Computed values

Rh10ZnCd (I4/mmm) was studied in DFT-PBEsol, where its incompressibility equals 244 GPa.
Within DFT (r2SCAN), Ca3ZnAl2Si3 (P-62m) is found to have an incompressibility of 61 GPa.
Hf4CoGa3 (Pmm2) was studied in PET-OMat-S (machine-learned potential), where its incompressibility equals 127 GPa.
TaRuPd2 (P4/mmm) was studied in DFT (r2SCAN), where its incompressibility equals 253 GPa.
Cr4LuScSi4 (P21/m, #11) was studied in DFT (r2SCAN), where its incompressibility equals 101 GPa.
NiSi4TiW2 (Pm, #6) was studied in PET-OMat-S (machine-learned potential) (remark: doubtful: it relaxed to a cell whose proportions differ from the given one's by over 8%), where its incompressibility equals 186 GPa.
Within MACE-MPA-0 (machine-learned potential), AgInSTe (R3m, #160) is found to have an incompressibility of 43 GPa.
Within revPBE, scheelite-type O4PbW (I41/a, #88) is found to have an incompressibility of 57 GPa. Experiment gives it a bulk modulus of 67 GPa.
Within DFT (r2SCAN), AlGaTi (I41/amd, #141) is found to have an incompressibility of 117 GPa.
ErPtZn (Pnma, #62) was studied in DFT (r2SCAN), where its incompressibility equals 120 GPa.
HfNbSb (I4/mmm) was studied in DFT (r2SCAN), where its incompressibility equals 135 GPa.
Within r²SCAN+rVV10, STe2Y6 (C2/m, #12) is found to have an incompressibility of 64 GPa.